Computed values

Pa-3 MgTe2(100) on P21/c TaON(100) by r2SCAN+rVV10 => ideal work of separation 1.10 J m⁻², d_min (film–substrate) 2.02 Å, interfacial dipole energy -0.135 eV
Cmc2_1 Bi2SiO5 (100)/I4/mmm Sr2TiO4 (001) interface by r2SCAN+rVV10 => ideal work of separation 1.56 J m⁻², d_min (film–substrate) 2.14 Å
R-3 ZnTiO3(0001) on R-3m KNdTe2(0001), fit 2 by r2SCAN+rVV10 => ideal work of separation 0.479 J m⁻², d_min (film–substrate) 2.58 Å, interfacial dipole energy 2.09 eV
I4_1md TaP (101)/Fm-3m Au (111) interface, fit 3 by r2SCAN+rVV10 => ideal work of separation 2.67 J m⁻², d_min (film–substrate) 2.39 Å, ΔΦ (film relative to the substrate) -0.519 eV